We ran DFT (r2SCAN) on dilute magnesium substituting for titanium (Mg_Ti) in hexagonal titanium diboride (remark: with a chemical potential of -3.35 eV for the replaced atom) and found that its enthalpy of solution from the pure element is -0.17 eV. We ran DFT (r2SCAN) on a dilute Ta solute in eta-AuSn4 (Ccce) (remark: it replaces Au; with a chemical potential of -0.29 eV for the replaced atom) and found that its enthalpy of solution from the pure element is 0.96 eV.